First-principles data

r²SCAN gives KTlCdSnSe$_4$ in No. 23 an orientationally averaged effective hole mass (harmonic average) of 1.232 m0, a G$_{Hill}$ of 13.75 GPa, a Hill-averaged Young's modulus of 34.95 GPa, a ν$_{VRH}$ of 0.271 and a longitudinal acoustic velocity (polycrystalline average) of 2.770 km/s.
GLLB-SC predicts that InAlSe2 in I-42d has an orientationally averaged effective hole mass (harmonic average) of 0.529 m0.
r²SCAN predicts that GaPOS$_3$ in No. 1 (remark: doubtful: two programs disagree under PBEsol) has an orientationally averaged effective hole mass (harmonic average) of 1.521 m0.
r²SCAN predicts that Cs$_2$LuScSe$_4$ (cesium lutetium scandium selenide) in No. 166 has an orientationally averaged effective hole mass (harmonic average) of 0.447 m0, a G$_{Hill}$ of 25.35 GPa, a Hill-averaged Young's modulus of 63.05 GPa, an elastic stiffness constant C$_{11}$ of 74.96 GPa and an elastic stiffness constant C$_{12}$ of 21.19 GPa.
r²SCAN+rVV10 gives C$_{30}$H$_{18}$ in No. 14 an orientationally averaged effective hole mass (harmonic average) of 1.488 m0.
r²SCAN+SOC predicts that TaAlF$_6$ (tantalum aluminum fluoride) in No. 225 has an orientationally averaged effective hole mass (harmonic average) of 1.149 m0.
r²SCAN+D3(BJ)-ATM gives Mg2Zn3Se5 in I-4m2 an orientationally averaged effective hole mass (harmonic average) of 0.397 m0.
OFR2 predicts that NaSrAlH$_6$ (sodium strontium aluminum hydride) in No. 216 has an orientationally averaged effective hole mass (harmonic average) of 0.634 m0.